Computed values

- Nb4Ru4CN3 (Pmm2): DFT (r2SCAN) cell volume (Z = 1) 144.4 Å³, volume per atom 12.04 Å³
- Cu3Au-type Ag3Au: DFT (PBEsol) cell volume (Z = 1) 66.75 Å³, volume per atom 16.69 Å³
- Hf2PdNiSi2 (R3m): DFT (PBEsol) cell volume (hexagonal axes, 18 atoms) 303.8 Å³
- C6H4FN3 (Fdd2): HSE06+D3(BJ) cell volume 2433 Å³, number of atoms in the cell 224
- Mg3Y4Al (P4/mmm): MACE-MPA-0 (machine-learned potential) cell volume 212.1 Å³, number of formula units Z 1
- SnSi4Ge2C3 (Imm2): PET-OMAD-S (machine-learned potential) cell volume 298.3 Å³, number of atoms in the cell 20, volume per atom 14.91 Å³
- Zr2V3Ru (P6_3/mmc): PET-OMAD-S (machine-learned potential) cell volume (Z = 2) 191.5 Å³
- Ga2AlN3 (C222): DFT (PBEsol) cell volume 265.5 Å³, number of formula units Z 4